Computed values

Compound  Symmetry  Method  Relative energy vs. the I-4 polymorph [meV per atom]
Cu2ZnSnS4  I-42m  DFT-PBEsol  2.56